When Hg$_2$Nb$_2$O$_7$ (space group Fd$\bar{3}$m) is calculated with r²SCAN, the total magnetic moment is 0.00 μB per formula unit. When NaTl$_3$Cr$_2$V$_2$Cl$_{12}$ (space group P1) is calculated with r²SCAN (remark: the magnetic order is undecided), the magnetic moment is 0.00 μB/formula unit. We ran PBE on GeSiO$_4$ (space group I$\bar{4}$) and found that its total magnetic moment is 0.00 μB/formula unit. When NbMoB$_3$ (space group Cmcm) is calculated with r²SCAN, the total spin moment per formula unit is 0.00 μB.